{"compound": "Yb₂TiB₂O₆", "space_group": "C2/m", "method": "r²SCAN+U", "Néel temperature [K]": 14, "MFA critical temperature Tc [K]": 22, "Weiss constant θ [K]": -16, "spin-wave bandwidth [meV]": 6.5, "maximum magnon velocity [km s⁻¹]": 3.2, "minimum spin-wave velocity [km s⁻¹]": 1.7}
{"compound": "1T-NbS₂", "method": "r²SCAN+rVV10", "atomic volume [Å³/atom]": 19.5}
{"compound": "CSe₂", "space_group": "Cmce", "method": "Boltzmann transport at a constant relaxation time (r²SCAN's bands fitted to HSE06's, with spin-orbit coupling)", "maximum n-type power factor at 600 K (τ = 10 fs) [μW/(cm K²)]": 30.5, "peak thermoelectric power factor (PF) for electrons along the most favorable axis at 600 K with a constant relaxation time of 10 fs [μW/(cm K²)]": 70.9, "maximum p-type power factor at 600 K (τ = 10 fs) [μW/(cm K²)]": 22.4, "p-type PF_max (best axis, 600 K, τ = 10 fs) [μW/(cm K²)]": 35.1, "electron conductivity effective mass at n = 10²¹ cm⁻³ and 600 K [m_e]": 1.73, "S (n-type, 10²¹ cm⁻³, 600 K, constant τ) [μV K⁻¹]": -137}
{"compound": "VW₂Si₂Ge", "space_group": "Cmmm", "system": "at the lattice parameters of Ti₂VSi₂Ge", "method": "r²SCAN+D3(BJ)", "theoretical E_gap [eV]": 0.00}
{"compound": "V₃CsO₈", "space_group": "P2₁/m", "method": "DFT (r2SCAN)", "average on-site force constant of Cs [N/m]": 28, "average on-site force constant of V [N/m]": 622, "average on-site force constant of O [N/m]": 258}
{"compound": "TiHf₅C₅", "space_group": "C2/m", "method": "DFT (r2SCAN)", "average net Bader charge per Hf atom [e]": 1.75, "average net Bader charge per Ti atom [e]": 1.79, "average net Bader charge per C atom [e]": -2.10}
{"compound": "CsFeS₂O₈", "space_group": "P3̄", "method": "r²SCAN+U", "vibrational Helmholtz free energy at 50 K [meV/atom]": 88, "vibrational Helmholtz free energy at 100 K [meV/atom]": 86, "vibrational Helmholtz free energy at 200 K [meV/atom]": 75, "vibrational Helmholtz free energy at 298 K [meV/atom]": 57, "vibrational Helmholtz free energy at 600 K [meV/atom]": -29, "vibrational Helmholtz free energy at 1000 K [meV/atom]": -193}
{"compound": "Zr₂NiS₄", "space_group": "Cm", "system": "at a temperature of 300 K", "method": "DFT (r2SCAN)", "50% quantile of the κL-weighted phonon frequency distribution [cm⁻¹]": 52, "90% quantile of the κL-weighted phonon frequency distribution [cm⁻¹]": 108}
{"compound": "MgV₂O₁₀P₂", "space_group": "C2/m", "method": "r²SCAN+U", "formation energy relative to the convex hull [meV/atom]": 33, "ρ [g/cm^3]": 3.16}
{"compound": "PbGeSi", "space_group": "P3̄m1", "system": "(0001) in-plane biaxial strain of -1.2%", "method": "DFT (PBEsol)", "DOS within ~0.2 eV of EF [states/eV per atom]": 0.550, "avg. in-plane stress (+ = tension) [GPa]": -0.070}
{"compound": "CrZnO₃", "space_group": "C2/c", "method": "r²SCAN+U", "elastic constant C46 [GPa]": 4.4}
{"compound": "Cu(NO3)2", "space_group": "P-1", "method": "r²SCAN+rVV10 shifted to the HSE06 gap", "static refractive index n(0)": 1.84, "electronic dielectric constant": 3.37, "n at 589 nm": 1.88, "long-wavelength refractive-index anisotropy": 0.493, "birefringence Δn at 589 nm": 0.540, "Abbe number Vd": 22, "experiment": "Cu(NO3)2 (phase not stated): refractive index = 1.719 (at 589 nm, middle principal value)"}
{"compound": "ZrThO₄ (1 1 1̄)", "space_group": "P2/c", "method": "DFT (r2SCAN)", "specific surface energy [J/m²]": 0.99}
{"compound": "In₂PdBiS₆", "space_group": "P2₁/m", "method": "r²SCAN+rVV10", "average Bader volume per Bi atom [Å^3]": 23.0, "average Bader volume per Pd atom [Å^3]": 17.0, "average Bader volume per In atom [Å^3]": 15.3, "average Bader volume per S atom [Å^3]": 27.0}
{"compound": "CsNpSe3", "space_group": "Pm-3m", "method": "r²SCAN+rVV10", "elastic constant C11 [GPa]": 115, "elastic constant C12 [GPa]": 11.0, "elastic constant C44 [GPa]": 14.6}
{"compound": "Sc₆AuSe₃S₂", "space_group": "C2/m", "method": "DFT (r2SCAN)", "gold 5d density of states at the Fermi energy per eV per gold atom": 0.054, "scandium 3d density of states at the Fermi energy per eV per scandium atom": 0.66, "selenium 4p density of states at the Fermi energy per eV per selenium atom": 0.066, "sulfur 3p density of states at the Fermi energy per eV per sulfur atom": 0.039}